Simulation summary

DFT (r2SCAN) gives the (010) face of MoSr3O6 [P2_1/c] (O termination above O and SrO) a surface energy of 0.86 J m-2.